r2SCAN predicts that trigonal CaZrPt2Ga2 [P-3m1, trigonal] has a small-sphere absorption in water over the 400–700 nm range of 15 μm²/μm³ and a small-sphere absorption in water over the 700–1350 nm range of 8.3 μm²/μm³.
r2SCAN gives orthorhombic SrAu5Si2 [Immm, orthorhombic] a small-sphere absorption in water over the 400–700 nm range of 22 μm²/μm³ and a small-sphere absorption in water over the 700–1350 nm range of 5.6 μm²/μm³.
r2SCAN gives monoclinic Ba5Pt5Zn2 [C2/m, monoclinic] a small-sphere absorption in water over the 400–700 nm range of 16 μm²/μm³ and a small-sphere absorption in water over the 700–1350 nm range of 6.9 μm²/μm³.
r2SCAN predicts that tetragonal La2Pd4GaAl3 [P-4m2, tetragonal] has a small-sphere absorption in water over the 400–700 nm range of 31 μm²/μm³ and a small-sphere absorption in water over the 700–1350 nm range of 4.8 μm²/μm³.